Calculated properties

At the DFT (PBEsol) level, the magnesium cadmium telluride MgCdTe2 (P4/mmm) shows a cell volume V of 107.5 Å³ and a number of formula units Z of 1.